Simulation summary

Calculations on the (110) surface of Al₄Ga₃Ni₃ (No. 229) with the study of adsorption in BEEF-vdW (on RPBE's structures) yield a Bayesian error estimate σ for the adsorption energy of hydrogen (BEEF-vdW) of 0.08 eV, a BEEF-vdW uncertainty in the adsorption energy of CO of 0.12 eV and a BEEF-vdW ensemble uncertainty in the adsorption energy difference between H and CO of 0.09 eV.